Simulation summary

Task: estimate the HSE06+D3 result for Sn2PtS3Se3 (space group P3m1).
Answer: average volume per atom 23.2 A^3/atom

Task: estimate the r2SCAN meta-GGA result for ordered VGa0.5Al2.5 (space group P4/mmm).
Answer: net magnetic moment μ 0.00 Bohr magnetons per atom